β-(Al0.75Ga0.25)2O3/β-(Al0.375Ga0.625)2O3 heterostructure, strained to β-(Al0.75Ga0.25)2O3 (001)
functional: a dielectric-dependent hybrid with spin–orbit coupling
remark: this method failed a lab check: barrier for holes
hole barrier from the first layer into the second: -0.189 eV